DFT results

## melt-quenched amorphous 39.3TiO2–16Nb2O5–6.7Ta2O5–38TeO2 (mol%)
r²SCAN+rVV10 results
remark: a learned potential made the glass
dens.: 5.042 g/cm3
modulus of elasticity in tension: 71.4 GPa
average cation CN: 5.09
mean nearest-neighbour bond distance: 1.952 angstrom
formation energy: -2.49 eV per atom

## Sr3AgZn (space group P21/m, No. 11)
DFT (r2SCAN) results
crystallographic density Dx: 4.08 g/cm3
decomposition energy (negative if stable): 18 meV atom⁻¹
DOS at EF: 0.68 per eV per atom

## EuTi2Bi2O (space group P4/mmm)
DFT (r2SCAN) results
crystallographic density Dx: 8.31 g/cm3
decomposition energy (negative if stable): 39 meV atom⁻¹
cohesive energy Ec: 4.50 eV per atom
DOS at EF: 0.23 per eV per atom

## DyMg2Cr3S8 (space group R-3m, No. 166)
DFT (r2SCAN) results
crystallographic density Dx: 3.66 g/cm3
decomposition energy (negative if stable): 53 meV atom⁻¹

## melt-quenched amorphous Si0.47Al0.32B0.21O1.608N0.085
r²SCAN+rVV10 results
remark: a learned potential made the glass
dens.: 2.408 g/cm3
modulus of elasticity in tension: 76.841 GPa
average cation CN: 3.870
mean nearest-neighbour bond distance: 1.643 angstrom
formation energy: -2.809 eV per atom

## FeIr (space group Pm-3m, No. 221)
DFT (r2SCAN) results
crystallographic density Dx: 15.41 g/cm3
decomposition energy (negative if stable): -56 meV atom⁻¹
cohesive energy Ec: 6.09 eV per atom
DOS at EF: 0.24 per eV per atom

## TaMoRuIr5 (space group Pmm2, No. 25)
DFT (r2SCAN) results
crystallographic density Dx: 19.01 g/cm3
average nearest-neighbor distance ⟨dNN⟩: 2.711 angstrom
unit-cell parameter a: 3.871 angstrom
b-axis lattice constant: 3.896 angstrom
lattice constant c: 7.756 angstrom
avg. NN distance at the Ir site (12 neighbors): 2.746 angstrom

## Sr2Rh3PtSn4 (space group P-4m2, No. 115)
DFT (r2SCAN) results
remark: elastically unstable
crystallographic density Dx: 8.52 g/cm3